Calculated properties

We ran r²SCAN on Y2HfRh3 in P-3m1 and found that its hull distance is 39 meV atom⁻¹, its E_coh is 6.01 eV atom⁻¹, its DOS(E_F) is 0.59 per eV per atom, its unenhanced Sommerfeld coefficient γ is 8.28 mJ/(mol K²), its ρ_calc is 9.69 g cm⁻³ and its E_form (SOC) is -0.859 eV atom⁻¹.

We ran r²SCAN on CaTiPt2 in P4/mmm and found that its hull distance is 30 meV atom⁻¹, its E_coh is 5.49 eV atom⁻¹, its DOS(E_F) is 0.66 per eV per atom, its unenhanced Sommerfeld coefficient γ is 6.28 mJ/(mol K²), its ρ_calc is 10.78 g cm⁻³ and its E_form (SOC) is -0.934 eV atom⁻¹.

When Ti5GaSn3 in P63/mcm is calculated with r²SCAN, the hull distance is 0.0 meV atom⁻¹, the E_coh is 4.50 eV atom⁻¹, the DOS(E_F) is 0.68 per eV per atom, the unenhanced Sommerfeld coefficient γ is 14.40 mJ/(mol K²), the ρ_calc is 6.80 g cm⁻³ and the E_form (SOC) is -0.493 eV atom⁻¹.

When HfNb2Ga in Cmcm is calculated with r²SCAN, the hull distance is 41 meV atom⁻¹, the E_coh is 5.83 eV atom⁻¹, the DOS(E_F) is 0.80 per eV per atom, the unenhanced Sommerfeld coefficient γ is 7.56 mJ/(mol K²), the ρ_calc is 9.82 g cm⁻³ and the E_form (SOC) is -0.316 eV atom⁻¹.